hexagonal HoLiGe (P6̄2m) was studied in DFT-r2SCAN, where its states at the Fermi level per eV per atom of its element (Ho 5d) equals 0.061, its states at the Fermi level per eV per atom of its element (Ge 4s) equals 0.001 and its states at the Fermi level per eV per atom of its element (Ge 4p) equals 0.056.

orthorhombic PtIrRhTi (Pmmm) was studied in DFT-r2SCAN, where its unscreened plasma energy of free electrons equals 5.38 eV, its least unscreened plasma energy over polarisations equals 5.12 eV, its lowest plasmon equals 12.05 eV, its sunlight absorbed by an opaque piece equals 37 %, its daylight through a 10 nm film equals 8 % and its width of hyperbolic range equals 0.00 eV.